Computed values

* ZnLiNaCl4 (Pc, #7): r2SCAN+rVV10 unit cell volume 351.0 Å³, number of atoms in the cell 14